formula, symmetry, method, result
carborundum (SiC), "P3m1, trigonal", LDA, cell volume V 102.2 Å³; number of atoms in the cell 10
Mg6SeTe5, "P-3m1, trigonal", PET-MAD-S 1.6+D3(BJ) (machine-learned potential), conventional cell volume 296.8 Å³; number of formula units Z 1; volume per atom 24.73 Å³
1T-tantalum(IV) selenide, -, LDA, unit cell volume 60.90 Å³; number of formula units Z 1
Ba6AlSbP, "P-6, hexagonal", PET-OMat-S (machine-learned potential), unit cell volume (9 atoms) 372.5 Å³; volume per atom 41.39 Å³
Zn2TiGeO6, R3, PBEsol, unit cell volume (hexagonal axes) 295.3 Å³; number of formula units Z 3
LaPt2Si, R-3m, PET-OMat-S (machine-learned potential), "volume of the unit cell (hexagonal axes, 12 atoms) 246.7 Å³"
BaCdAu2Ag, "F222, orthorhombic", vdW-DF-cx, unit cell volume (20 atoms) 480.7 Å³
Fe11CoB24, "Cmc21, orthorhombic", r2SCAN, volume of the unit cell 1020 Å³; number of atoms in the cell 144
MgZr6Al, "P4/mmm, tetragonal", HSE06, volume of the conventional unit cell 172.8 Å³; number of formula units Z 1
Sr3Zr2S4Te3, I4mm, PBE, unit-cell volume 742.9 Å³; number of formula units Z 2
Sr5Ca, "P-62m, hexagonal", HISS, unit-cell volume (Z = 1) 336.9 Å³
CaRu2Ge2, "I4/mmm, tetragonal", LDA, unit cell volume 172.8 Å³; number of formula units Z 2; volume per atom 17.28 Å³
chalcopyrite-type copper indium ditelluride, -, LDA, conventional cell volume 454.4 Å³; number of formula units Z 4; volume per atom 28.40 Å³
Mg4Ag3Sn, "R-3m, rhombohedral", r2SCAN, volume of the conventional unit cell (hexagonal axes) 463.9 Å³; number of atoms in the cell 24; volume per atom 19.33 Å³
PaPuS3, "Pnma, orthorhombic", r2SCAN, cell volume (20 atoms) 449.8 Å³
Ta2WVC2, "Pm, monoclinic", r2SCAN, conventional cell volume 76.38 Å³; number of formula units Z 1